First-principles data

compound & symmetry & method & cell volume [Å³] & number of formula units Z \\
\hline
CoNi$_{2}$Si$_{3}$ & P2$_{1}$/m & PET-OMat-S (machine-learned potential) & 138.0 & 2 \\